Computed values

r2SCAN+U gives Co2FeF6 (P42/mnm) a rms displacement along one axis at 0 K (Co) of 0.041 Å, a rms displacement along one axis at 0 K (Fe) of 0.042 Å and a rms displacement along one axis at 0 K (F) of 0.064 Å.

r2SCAN+rVV10 gives C11H11CuNO7 (P-1, #2) an elastic constant (C45) of -1.6 GPa, an elastic constant (C46) of 1.4 GPa and an elastic constant (C56) of 2.3 GPa.

r2SCAN+U+rVV10 predicts that CsMgNiCl6 (C2) has a largest spin moment within a sphere of 1.18 μB.

HSE predicts that Li2CeN2 (P-3m1) (remark: doubtful: it includes the strain energy of another functional's geometry) has a formation energy of -1.13 eV/atom.

r2SCAN shifted to the HSE06 gap with spin–orbit coupling gives Bi2SF4 (P42/mnm) a refractive index at long wavelengths of 2.88, an electronic permittivity of 8.27, a refractive index at 589 nm of 3.57, a birefringence at long wavelengths of 0.346, a birefringence at 589 nm of 0.821 and an onset of direct absorption at 1 per μm of 1.63 eV.

r2SCAN with HSE06 band edges gives an O-site vacancy in SrGeO3 (P-1, #2) (2i site at (0.04, 0.41, 0.4)) (remark: further charges may be stable) a transition level above valence band (+2/0) of 2.32 eV and a transition level below conduction band (+2/0) of 2.93 eV.

r²SCAN gives Y3ScCSb2 (Immm) an elastic constant (C44) of 23.3 GPa, an elastic constant (C55) of 28.6 GPa and an elastic constant (C66) of 59.7 GPa.

DFT-LDA predicts that SnZnO2 (P4mm, #99) has a theoretical band gap of 0.00 eV.